Calculated properties

1. YScNiRu (F-43m): r2SCAN formation energy -0.42 eV per atom
2. PdSeO3 (No. 12): r²SCAN and r²SCAN+rVV10 high-frequency dielectric constant 5.03, ε_ionic 1.72, index of refraction 2.24, birefringence 0.483, normal-incidence reflectance below the band gap 0.147, electronic dipole polarizability 9.94 Å³ per formula unit